Calculated properties

Within PET-MAD-S 1.6 (machine-learned potential), Al1 In3 N6 Sc2 [Amm2] is found to have a unit cell volume of 276.2 Å³ and a number of formula units Z of 2.

As1 Cu4 [I4/m] was studied in HSE06, where its unit cell volume (10 atoms) equals 129.0 Å³.

Within PET-OMat-S (machine-learned potential), C2 Si1 V1 [P6₃mc] is found to have a unit cell volume (8 atoms) of 89.00 Å³ and a volume per atom of 11.13 Å³.

Within HSE06, Na4Pt2S2TeSe [Cm] is found to have a unit cell volume of 472.6 Å³ and a number of atoms in the cell of 20.

As1 C2 Sb1 Sc4 [Amm2] was studied in PBEsol, where its unit cell volume equals 267.3 Å³, its number of formula units Z equals 2 and its volume per atom equals 16.70 Å³.

Al1 Cd1 In1 O4 [R3m] was studied in PBE, where its unit cell volume (hexagonal axes) equals 265.8 Å³ and its number of formula units Z equals 3.

Within PBEsol, niobium monophosphide (NbP) [Fm3̄m] is found to have a unit cell volume (Z = 4) of 126.5 Å³.

Within PBEsol, Cl2 N2 Nb1 Sc1 [P6̄m2] is found to have a unit cell volume of 100.3 Å³ and a number of atoms in the cell of 6.

F8 Li1 Lu2 Na1 [Cmcm] was studied in r²SCAN, where its unit cell volume equals 581.3 Å³ and its number of formula units Z equals 4.

Li1 Rh2 Si1 [Immm] was studied in r²SCAN+rVV10, where its unit cell volume (8 atoms) equals 93.98 Å³.

Ag1 Nb1 O4 Rb2 [I4̄] was studied in MACE-MPA-0 (machine-learned potential), where its unit cell volume equals 336.8 Å³ and its number of formula units Z equals 2.

rock-salt CdS [Fm-3m] was studied in PBE+D3, where its unit cell volume equals 161.6 Å³ and its number of atoms in the cell equals 8.

Within r²SCAN, B1 Ba1 Ru2 Sn2 [P4/mmm] is found to have a unit cell volume of 123.1 Å³ and a number of formula units Z of 1.

Within r²SCAN+U, zinc-blende CoO [F-43m] is found to have a unit cell volume of 94.88 Å³, a number of formula units Z of 4 and a volume per atom of 11.86 Å³.

Cd2 Cs1 Pb1 Rb1 Se4 [Cm] was studied in PET-OMAD-S+D3(BJ) (machine-learned potential), where its unit cell volume (Z = 2) equals 526.5 Å³.

Within r²SCAN, La1 Pb1 Se6 Tl1 [I4cm] is found to have a unit cell volume (Z = 4) of 1034 Å³.